First-principles data

formula, symmetry, functional, result
RhNi, P4/mmm, MACE-MPA-0 (machine-learned potential), cell volume 25.48 Å³; number of formula units Z 1; volume per atom 12.74 Å³
Hf2TiSiC4, P3m1, DFT (PBEsol), conventional cell volume 108.7 Å³; number of atoms in the cell 8
Fe8AuAl, Pmma, DFT (r2SCAN), unit-cell volume (40 atoms) 500.0 Å³
LaAgMo2O8, I-4, PET-OMAD-S (machine-learned potential), unit-cell volume 332.4 Å³; number of atoms in the cell 24
LaScO3, R-3c, DFT (r2SCAN), "cell volume (hexagonal axes, Z = 6) 400.2 Å³"
Cr3RuAl4, P4/mmm, mBEEF, cell volume V 110.5 Å³; number of atoms in the cell 8
KLiSe, P4/nmm, DFT (r2SCAN), unit-cell volume 146.0 Å³; number of formula units Z 2
Sb2O5, C2/c, r2SCAN+rVV10, unit-cell volume (28 atoms) 319.5 Å³; volume per atom 11.41 Å³
Zr3N4, R-3m, DFT (PBEsol), "cell volume (hexagonal axes, 21 atoms) 252.8 Å³"
Rh6Cu3SnSi2, Immm, optPBE-vdW, volume of the unit cell 328.8 Å³; number of atoms in the cell 24
Mn4RuGe3, P-31m, DFT (r2SCAN), unit-cell volume (16 atoms) 231.8 Å³
CeNb2VO8, Cmmm, r2SCAN+U, unit cell volume (Z = 2) 300.5 Å³
K4PCl, P-6m2, DFT (PBEsol), unit cell volume 181.3 Å³; number of atoms in the cell 6
beta-MnS, -, DFT (PBE), cell volume 164.2 Å³; number of atoms in the cell 8
C8H6N2O, P21/c, r2SCAN+rVV10, cell volume V (Z = 4) 635.1 Å³
LiLuTeS, P3m1, r2SCAN+rVV10, unit cell volume 100.7 Å³; number of formula units Z 1; volume per atom 25.18 Å³